## orthorhombic ScZnGe (space group Pnma), wavelength: 633, thickness: 10
PBE results
C* (CIE L*C*h): 1
solar-weighted absorptance of a planar surface: 45 %
light transmittance τv for a 10-nm-thick layer: 21 %
hyperbolic bandwidth: 0.00 eV

## tetragonal RbRh2P2 (space group I4/mmm), (001) facet, alt. termination
r²SCAN+rVV10 results
γ_surf: 0.75 J/m²

## orthorhombic BaFeO4 (space group Pnma), double counting: following, kelvin: 600
PBEsol+DMFT at 600 K results
percentage of magnetic-ion-derived states at the poorer edge of the DMFT gap Eg, reported as 0 if Eg is zero or set by a wide band: 44 %

## Mn2Th4As3N4 (space group I4/mmm)
r2SCAN results
maximum magnetic moment on an individual atom: 3.84 Bohr magnetons
magnetization: 0.00 T
magnitude of the spin polarization at the Fermi level: 0.0 %
energy by which FM order is favored over the best competing order: -461 meV per magnetic atom

## breithauptite (NiSb) (space group P6_3/mmc), under 10 GPa
PBEsol results
remark: without LO-TO splitting
highest-frequency Γ mode without LO–TO splitting: 309 cm^-1

## NaLi2As (space group Fm-3m)
r2SCAN results
hole conductivity effective mass (directional harmonic mean): 0.321 m_0
GH: 27.72 GPa
modulus of elasticity (Hill average): 66.48 GPa
elastic constant C11: 66.43 GPa
elastic constant C12: 22.00 GPa

## monoclinic Cs2LiFe2S4 (space group C2)
r2SCAN results
magnetic moment: 0.00 Bohr magnetons per atom

## hexagonal HfMnAs2 (space group P6_3mc)
r2SCAN results
computed energy band gap: 0.00 eV

## orthorhombic Br (space group Cmcm)
rev-vdW-DF2 results
magnetic moment: 0.00 Bohr magnetons per atom

## orthorhombic Na3AgS2 (space group Ibam)
r2SCAN results
ρ: 2.89 g cm⁻³
decomposition energy (negative if stable): -6 meV per atom
E_coh: 3.03 eV atom⁻¹

## monoclinic Ga3Al3As2N4 (space group Cm)
PET-OMAD-S (machine-learned potential) results
heat of formation: -0.66 eV atom⁻¹

## orthorhombic SrPb2BaHF7 (space group Amm2)
SevenNet-0 (machine-learned potential) results
vt (polycrystal): 1.891 km/s
Debye characteristic temperature from elastic data: 240.2 K